First-principles data

r2SCAN+U gives Ag₂Br₈PbPu (space group No. 2) a volume of the conventional unit cell of 402.4 Å³ and a number of atoms in the cell of 12.

DFT-r2SCAN gives Fe₈In₂Si (space group No. 12) a volume of the conventional unit cell of 294.8 Å³ and a number of atoms in the cell of 22.